Simulation summary

Crystal; Space group; Theory; Magnetic moment [μB/formula unit]
ZnP2O6; #121; PBE; 0.00
Ca2Tl3Bi3; #47; r2SCAN+rVV10; 0.00
cubic CsPbF3; Pm-3m; r2SCAN; 0.00
RbBi2F7; C2; HSE06; 0.00